Calculated properties

- La4ThTi2O12 [C2/m], no spin: DFT (r2SCAN) density ρ 6.31 g/cc, atomisation energy per atom 7.14 eV per atom
- intermetallic Pd2AgSn [P4/mmm, tetragonal], platinum atom occupying a palladium lattice site (next to 8 Pd and 4 Sn), site fraction 1/16: DFT (PBEsol) ΔE_sub 0.15 eV
- intermetallic Ni2Ag2Sn3 [Amm2, orthorhombic]: DFT (r2SCAN) electronic DOS in a window of about ±0.2 eV centered on the Fermi energy 0.501 states/eV per atom, G_VRH 20.06 GPa, E_Hill 55.54 GPa, ν_H 0.384, longitudinal sound velocity v_l (polycrystalline) 3.525 km/s, v_t (polycrystal) 1.529 km/s
- magnesium mercury telluride Mg3HgTe4 [P-43m, cubic], fluorine atom occupying a tellurium lattice site, at the allowed chemical potentials that minimize its formation energy: r2SCAN+rVV10 with HSE06 band edges midgap formation energy 1.61 eV
- UFe8Al4 [C2/m], neutral Al-on-Fe antisite (site 2 of 2), 26-atom cell: MS0 (remark: doubtful) electronic DOS in a window of about ±0.4 eV centered on the Fermi energy 0.661 states/eV per atom, spin polarization around the Fermi energy -27.10 %, net spin magnetisation per cell 23.84 μB, maximum spin magnetic moment on a single atom 2.677 μB
- In8As7P [F-43m, cubic]: r2SCAN + SOC (remark: The undoped crystal's own electrons and holes change the coefficient by 10 μV/K or more up to 10¹⁸ per cm³ at 300 K, up to 10¹⁹ at 600 K and up to 10¹⁹ at 900 K, and the second set's often at heavier doping and lower temperature too. Those values, of which some even have their sign reversed, hang on the gap, and on giving electrons and holes the same relaxation time. r2SCAN usually makes a gap too narrow. HSE06 gives these bands a gap of 0.47 eV) intrinsic S at room temperature (DOS scattering model) -191 uV/K, intrinsic S at T = 600 K (DOS scattering model) -86 uV/K, intrinsic S at T = 900 K (DOS scattering model) -60 uV/K
- Au(100)/Ca4Sb2O(001) interface: r2SCAN+rVV10 shortest nearest-neighbor distance across the interface 2.72 Å, interfacial dipole shift 2.06 eV
- BaAs2O6 [P-31m, trigonal]: DFT (r2SCAN) density ρ 5.20 g/cc, energy relative to the most stable decomposition products -56 meV/atom, atomisation energy per atom 4.64 eV per atom
- intermetallic Hf4RuRh3 [P4/mmm, tetragonal]: DFT (r2SCAN) PDOS(E_F) of hafnium 5d orbitals per eV per atom of Hf 0.67, PDOS(E_F) of ruthenium 4d orbitals per eV per atom of Ru 0.52, PDOS(E_F) of rhodium 4d orbitals per eV per atom of Rh 0.72
- a-Si0.29C0.38H0.33 (ρ = 2.379 g/cm³): r2SCAN+rVV10 (remark: a learned potential made the glass; this method failed its lab check; its conductivities tend to be low) thermal conductivity at 600 K from Allen-Feldman theory 1.24 W/m·K
- Ta5VSb2 [P-4m2]: DFT (r2SCAN) C11 374 GPa, C12 108 GPa, C13 103 GPa, C33 389 GPa, C44 70.9 GPa, C66 60.1 GPa
- intermetallic Ca5Al4 [C2/m, monoclinic], cadmium atom occupying an aluminum lattice site (next to 1 Al), site fraction 1/16: SG4 electronic DOS in a window of about ±0.4 eV centered on the Fermi energy 0.753 states/eV per atom